DFT results

crystal, symmetry, case, theory, remark, result
Rb2NaSbCl6, No. 225, -, r2SCAN+rVV10, -, energy separation ΔE to the next valence band 1.28 eV
K2AuBr4, No. 123, -, DFT (PBEsol), -, cell volume per atom 33.2 Å3/atom
bilayer with MoSe2 on top of GaSe, -, -, HSE06 with r2SCAN's spin-orbit shift, -, computed energy gap of GaSe 2.98 eV; computed energy gap of MoSe2 1.79 eV
K4Bi2O5, No. 2, -, r2SCAN shifted to the HSE06 gap, -, refractive index n (λ → ∞) 1.89; high-frequency relative permittivity 3.56; n(589 nm) 1.95; birefringence in the long-wavelength limit 0.060; 589 nm birefringence 0.073; Abbe no. 17
TaNi2Pt, No. 139, spin-orbit: if heavy, "Eliashberg theory (on r2SCAN's linear response, with PBEsol's spin-orbit correction)", -, "Tc from the isotropic Eliashberg equations using r2SCAN with any SOC correction applied 0.0 K; anisotropic Eliashberg Tc with the r2SCAN functional (incl. SOC correction, if any) 0.0 K; λep (r2SCAN, with any SOC correction) 0.21; r2SCAN logarithmically averaged phonon energy ħω_log, with the spin-orbit coupling correction if any 16.8 meV; electronic heat capacity coefficient calculated with r2SCAN, after any correction for spin-orbit interaction 4.42 mJ/(mol K²); λep⟨(ħω)²⟩ 76 meV²"
MnCu8Zn2, No. 2, -, r2SCAN meta-GGA, -, density of states at the Fermi level 0.27 per eV per atom
"amorphous Si–Al–O–N (30 at.% Si, 8 at.% Al, 42.2 at.% O and 19.8 at.% N)", -, -, r2SCAN+rVV10, a learned potential made the glass, amorphous limit of thermal conductivity (Cahill–Pohl) at 300 K 1.3 W/mK; glass-limit thermal conductivity from Cahill's formula for T ≫ ΘD 1.7 W/mK; vL 7.66 km/s; transverse speed of sound 4.36 km/s
TiPt2Se5Te, No. 8, -, rVV10, -, cell volume per atom 24.1 Å3/atom